DFT results

Within r2SCAN+rVV10, a rhombohedral Ni3Se2(10-11)/rhombohedral Ba2PCl(10-14) junction is found to have a closest atomic contact across the interface of 2.13 Å and an interface dipole (ID) of 1.63 eV.

Within r²SCAN, sodium thiophosphate (space group No. 217) is found to have an electric field gradient asymmetry η at the sulfur nucleus of 0.00, an unsigned quadrupole coupling constant (QCC) of S of 32.9 MHz and a maximum sulfur nuclear quadrupole resonance (NQR) frequency of 16.5 MHz.

NpBaCs2O5 (space group No. 71) was studied in r²SCAN, where its formation energy per atom equals -2.72 eV atom⁻¹.

K4In2S5 (space group P-1) was studied in r2SCAN+rVV10, where its occupied S 3p band center relative to the valence band maximum equals -1.30 eV.

Sc5Rh6In (space group Cmmm) was studied in r²SCAN, where its N_3d(EF) of Sc in states/(eV·Sc atom) equals 0.19, its N_4d(EF) of Rh in states/(eV·Rh atom) equals 0.15, its N_5s(EF) of In in states/(eV·In atom) equals 0.025 and its N_5p(EF) of In in states/(eV·In atom) equals 0.25.

Within r²SCAN, ordered AgGa1.5Al0.5 (space group No. 12) is found to have an ε1 at 633 nm of -23 and an ε2 at 633 nm of 32.

PaUO4 (space group I41/amd) was studied in r2SCAN+U, where its n(U 5f) per atom summed over filled states equals 3.0, its occupied U 5f band center relative to the valence band maximum equals -0.77 eV, its n(O 2p) per atom summed over filled states equals 4.6 and its occupied O 2p band center relative to the valence band maximum equals -5.44 eV.

Co2Ni3Li5O10 (space group No. 2) was studied in r2SCAN+U shifted to the HSE06 gap, where its static index of refraction (electronic only) equals 3.02, its ε∞ equals 9.13, its birefringence in the long-wavelength limit equals 1.258, its birefringence (λ = 589 nm) equals 3.189, its direct optical absorption onset E_onset at 1 μm⁻¹ equals 1.46 eV and its calculated E_onset − Eg equals 0.01 eV.

RhMoZr6 (space group No. 139) was studied in r²SCAN (remark: metallic, and in good metals electrons carry most of the heat), where its bulk/shear modulus ratio equals 2.59, its longitudinal sound velocity vL equals 4.80 km s⁻¹, its shear sound velocity equals 2.42 km s⁻¹, its average sound velocity equals 2.71 km s⁻¹, its θ_Debye equals 295 K and its glass limit of κ_lat equals 0.72 W m-1 K-1.

In3AsS3 (space group No. 11) was studied in GGA-PBEsol, where its electronic DOS in a window of about ±0.4 eV centered on the Fermi energy equals 0.181 states/eV per atom, its Voigt–Reuss–Hill shear modulus equals 26.84 GPa, its polycrystalline Young's modulus (Hill) equals 69.16 GPa, its Poisson's ratio from the Hill-averaged bulk and shear moduli equals 0.288, its longitudinal sound speed in the polycrystalline material equals 4.100 km s⁻¹ and its isotropic aggregate VS equals 2.236 km s⁻¹.

Within r2SCAN + spin-orbit coupling, RuSi2 (space group No. 64) (remark: The undoped crystal's own electrons and holes change the coefficient by 10 μV/K or more up to 10¹⁸ per cm³ at 900 K, and the second set's often at heavier doping and lower temperature too. Those values hang on the gap, and on giving electrons and holes the same relaxation time. HSE06 gives these bands a gap of 1.13 eV) is found to have a Sa (undoped, 600 K) of 591 μV K⁻¹, a Sa (undoped, 900 K) of 410 μV K⁻¹, an intrinsic Seebeck coefficient along the b axis at 600 K of 401 μV K⁻¹, an intrinsic Seebeck coefficient along the b axis at 900 K of 284 μV K⁻¹, a thermopower S (undoped, c direction, 600 K) of 607 μV K⁻¹ and a thermopower S (undoped, c direction, 900 K) of 418 μV K⁻¹.

Fe2Ba4S4I5 (space group No. 87) was studied in r²SCAN, where its calculated bandgap energy equals 1.34 eV.

Within HSE, C12H18CuN4O4 (space group No. 4) is found to have a calculated minimum direct band gap of 3.41 eV.

Within r²SCAN, NbPSe (space group No. 71) is found to have a superconducting Tc for a Coulomb pseudopotential of 0.10 of 1.3 K and a superconducting Tc for a Coulomb pseudopotential of 0.16 of 0.22 K.

Within r²SCAN, Rb2ZnO2 (space group Ibam) is found to have a wavenumber of the lowest-lying optical phonon at the Brillouin zone centre (negative if imaginary) of 53.48 cm⁻¹, a relative permittivity εr (electronic contribution, averaged over directions) of 3.221 and a long-wavelength index of refraction (isotropic average) of 1.795.

Within HSE06 + spin-orbit coupling, n-type conduction in CaSrGe (space group No. 62) is found to have a peak relaxation-time-normalized power factor at room temperature of 6.7 ×10¹⁰ W/(m K² s), a peak relaxation-time-normalized power factor at 600 K of 21 ×10¹⁰ W/(m K² s) and a peak relaxation-time-normalized power factor at 900 K of 37 ×10¹⁰ W/(m K² s).

N-type conduction in CdCu2GeTeS3 (space group No. 8) was studied in r2SCAN + spin-orbit coupling (remark: The undoped crystal's own electrons and holes change the coefficient by 10 μV/K or more up to 10¹⁸ per cm³ at 600 K and up to 10¹⁹ at 900 K, and the second set's often at heavier doping and lower temperature too. Those values hang on the gap, and on giving electrons and holes the same relaxation time. r2SCAN usually makes a gap too narrow. HSE06 gives these bands a gap of 1.17 eV), where its thermopower S with 1e+18 carriers/cm³ at 900 K equals -219 μV K⁻¹, its thermopower S with 1e+19 carriers/cm³ at 900 K equals -231 μV K⁻¹ and its thermopower S with 1e+20 carriers/cm³ at 900 K equals -135 μV K⁻¹.

C10H11N3O4 (space group No. 2) was studied in r²SCAN, where its Eg (r2SCAN, no SOC) equals 3.00 eV.

Within GGA-PBEsol, ZnBaOTe (space group No. 63) is found to have a calculated bandgap energy of 1.45 eV.

ordered Sc0.5In0.5N (space group No. 129) was studied in HSE, where its wavenumber of the lowest-lying optical phonon at the Brillouin zone centre (negative if imaginary) equals 119.7 cm⁻¹.

Ba5PdO (space group C2/c) was studied in r²SCAN, where its average QTAIM atomic volume of Ba equals 56.0 Å³, its average QTAIM atomic volume of Pd equals 53.3 Å³ and its average QTAIM atomic volume of O equals 20.2 Å³.

Ti_Ta in aluminium tantalate (space group No. 60) was studied in HSE (remark: further charges may be stable), where its (0/+) level relative to the valence band maximum equals 0.04 eV, its (0/+) level's depth below the conduction band minimum equals 4.92 eV, its (-/0) level relative to the valence band maximum equals 0.87 eV, its (-/0) level's depth below the conduction band minimum equals 4.09 eV, its (2-/-) level relative to the valence band maximum equals 4.29 eV and its (2-/-) level's depth below the conduction band minimum equals 0.67 eV.

Within r²SCAN, Zr4Fe6CoAl (space group P-3m1) is found to have a mean energy for a set of vacant lattice sites of 2.69 eV.

SnGa4Mg (space group No. 2) was studied in r²SCAN, where its EFG Vzz (Mg) equals 1.00 ×10²¹ V/m², its electric field gradient asymmetry η at the magnesium nucleus equals 0.97, its unsigned quadrupole coupling constant (QCC) of Mg equals 4.79 MHz, its maximum magnesium nuclear quadrupole resonance (NQR) frequency equals 1.27 MHz, its EFG Vzz (Sn) equals -7.02 ×10²¹ V/m² and its electric field gradient asymmetry η at the tin nucleus equals 0.63.

Hf3Mn2Ir (space group P4/mmm) was studied in SCAN+rVV10, where its electronic DOS in a window of about ±0.4 eV centered on the Fermi energy equals 0.684 states/eV per atom, its spin polarisation near the Fermi level equals -45.97 % and its largest atomic spin magnetic moment equals 0.373 μB.

Within r²SCAN, VCeOSe2 (space group No. 12) is found to have an EFG Vzz (O) of 1.62 ×10²¹ V/m², an electric field gradient asymmetry η at the oxygen nucleus of 0.47, an unsigned quadrupole coupling constant (QCC) of O of 1.00 MHz and a maximum oxygen nuclear quadrupole resonance (NQR) frequency of 0.289 MHz.

Within r2SCAN+rVV10, tellurium (space group No. 221) is found to have a plasma energy of 10.80 eV, a Fermi velocity vF (rms) of 16.1 ×10⁵ m/s and a ρλ of 6.86 ×10⁻¹⁶ Ω m².

NiCu3Cs2F10 (space group No. 2) was studied in r2SCAN+U, where its local magnetic moment on Ni equals -1.73 μB.

Li5AlS4 (space group Pmmn) was studied in HSE, where its calculated minimum direct band gap equals 4.70 eV and its calculated electronic band gap Eg with SOC included equals 4.69 eV.

Neutral Au_i in ZnAg7Au3 (space group No. 143) (33-atom cell) was studied in r²SCAN (remark: doubtful), where its electronic DOS in a window of about ±0.4 eV centered on the Fermi energy equals 0.242 states/eV per atom.

Cu9SbAs2S12 (space group No. 121) was studied in r²SCAN, where its u_rms,∥c(Cu, 298 K) equals 0.121 Å, its rms thermal displacement of Cu atoms normal to the c axis at 298 K equals 0.122 Å, its u_rms,∥c(Sb, 298 K) equals 0.086 Å, its rms thermal displacement of Sb atoms normal to the c axis at 298 K equals 0.091 Å, its u_rms,∥c(As, 298 K) equals 0.084 Å and its rms thermal displacement of As atoms normal to the c axis at 298 K equals 0.084 Å.

Within r²SCAN, GaPt9Sc2 (space group No. 123) (remark: metallic, and in good metals electrons carry most of the heat) is found to have a bulk/shear modulus ratio of 2.51, a longitudinal sound velocity vL of 4.49 km s⁻¹, a shear sound velocity of 2.29 km s⁻¹, an average sound velocity of 2.57 km s⁻¹, a θ_Debye of 307 K and a glass limit of κ_lat of 0.81 W m-1 K-1.